{"compound": "monoclinic La₄Sn₂P", "space_group": "C2/m", "method": "DFT-r2SCAN", "formation energy per atom [eV per atom]": -1.08}